DFT results

| Crystal | Space group | Case | Functional | Remark | Result |
|---|---|---|---|---|---|
| sodium uranate(V) (NaUO₃) | Pm3̄m, #221 | - | HSE06 | - | calculated band gap 3.43 eV |
| β-copper(I) thiocyanate | P6₃mc, #186 | - | HSE06 | - | electronic permittivity 4.03; refractive index 2.01; birefringence 0.469; reflectance below the gap 0.112; electronic polarisability 8.13 Å³ per formula unit |
| CoSnSb | F4̄3m, #216 | - | r²SCAN | - | plasma frequency 4.24 eV; rms Fermi velocity 5.10 ×10⁵ m/s; resistivity times mean free path 16.2 ×10⁻¹⁶ Ω m² |
| Gd₂ZrO₅ | Cmcm, #63 | (001) face, outermost layer Gd, subsurface O, from the bulk band edges | r²SCAN | - | surface electron affinity -0.15 eV |
| Mg₄Pd₂Ag | R3̄m, #166 | - | r²SCAN | - | absorption of a small sphere in water (400 to 700 nm) 28 μm²/μm³; absorption of a small sphere in water (700 to 1350 nm) 2.3 μm²/μm³ |
| ScMgPt₂ | P4/mmm, #123 | - | r2SCAN+rVV10 | - | density 11.61 g/cm³; energy above competing phases -18 meV/atom; cohesive energy 5.68 eV/atom; states at Fermi level 0.32 per eV per atom |
| a-Zr₀.₇Al₀.₃O₁.₃₅N₀.₃₄ in contact with GaN | - | - | r2SCAN with hybrid band edges | a learned potential made the glass | hole barrier 0.216 eV |
| ordered BeTe₀.₅S₀.₅ | I4̄2d, #122 | N(S) | r2SCAN with HSE06 band edges | further charges may be stable | unpaired electrons (charge 0) 1; unpaired electrons (charge -1) 0.00 |
| CaAg2P4O12 | P4/nbm | - | r²SCAN | - | electron density of states mass 0.50 m_e; effective density of conduction states at 300 K 8.8e+18 per cm³; distance to the next conduction band 1.40 eV; hole mass 3.5 m_e; hole density of states mass 5.3 m_e; effective density of valence states at 300 K 3.1e+20 per cm³ |
| C₅H₁₁CoNO₇S | P2₁, #4 | - | r2SCAN+rVV10 and HSE06 | - | static dielectric constant 4.2 |
| LaFeTeO₆ | P3̄1c, #163 | - | r2SCAN+U | - | rms displacement at 298 K (La, c) 0.066 Å; rms displacement at 298 K (La, perpendicular to c) 0.087 Å; rms displacement at 298 K (Fe, c) 0.088 Å; rms displacement at 298 K (Fe, perpendicular to c) 0.066 Å; rms displacement at 298 K (Te, c) 0.068 Å; rms displacement at 298 K (Te, perpendicular to c) 0.059 Å |
| Ni4Pd5Ag | P4/mmm | - | r²SCAN | - | field gradient Vzz (Ag) -1.23 ×10²¹ V/m²; field gradient's asymmetry (Ag) 0.00 |